First-principles data

Within r2SCAN+rVV10, Rb2KSbCl6 [P21/c] is found to have a volume of the conventional unit cell (20 atoms) of 637.8 Å³ and a volume per atom of 31.89 Å³.
Within DFT (PBE), TaMo2Ge3Si3 [#129] is found to have a unit cell volume (18 atoms) of 266.8 Å³ and a volume per atom of 14.82 Å³.
AgCd2AlSe4 [#8] was studied in r2SCAN meta-GGA, where its volume of the unit cell (16 atoms) equals 428.6 Å³ and its volume per atom equals 26.79 Å³.
trivanadium tetrasulfide [#176] was studied in DFT (PBEsol), where its unit cell volume (Z = 2) equals 221.9 Å³ and its volume per atom equals 15.85 Å³.
Within GFN1-xTB (tight binding), GaAl3As3Sb [#8] is found to have a cell volume of 370.8 Å³ and a number of atoms in the cell of 16.
Within r2SCAN+rVV10, Rb4GaBr7 [#5] is found to have a conventional cell volume of 881.0 Å³, a number of atoms in the cell of 24 and a volume per atom of 36.71 Å³.
Within HSE06 hybrid DFT, ZnPt3O6 [#65] is found to have a cell volume V (20 atoms) of 221.6 Å³ and a volume per atom of 11.08 Å³.
Within PET-OMat-S (machine-learned potential), Sc2YAlN4 [#35] is found to have a unit-cell volume (Z = 6) of 571.7 Å³ and a volume per atom of 11.91 Å³.